CaInSn (P2₁/c) was studied in r²SCAN, where its calculated band gap with SOC equals 0.00 eV. BaSr₂WO₆ (P2₁/c) was studied in r²SCAN, where its main component V_zz of the EFG tensor at Ba equals -16.3 ×10²¹ V/m², its EFG asymmetry parameter η at the Ba site equals 0.35, its magnitude of the Ba quadrupole coupling constant equals 93.1 MHz, its max. NQR freq. (Ba) equals 47.5 MHz, its main component V_zz of the EFG tensor at Sr equals -6.60 ×10²¹ V/m² and its EFG asymmetry parameter η at the Sr site equals 0.88. Ge₃₁Si (R3̄m) was studied in HSE, where its calculated electronic band gap equals 0.8 eV. Within r²SCAN, Ni₂ZnGa₂ (P4/mbm) is found to have a reflectance at 450 nm of 48 %, a reflectance at 550 nm of 58 %, a reflectance at 633 nm of 61 % and a reflectance at 650 nm of 61 %.